First-principles data

monoclinic Al₆C₂Mn₃ (space group C2) was studied in r²SCAN, where its mean atomic volume equals 13 Å³ per atom.
Within r²SCAN, orthorhombic GaTa (space group Cmcm) is found to have a formation energy per atom of -0.3 eV per atom.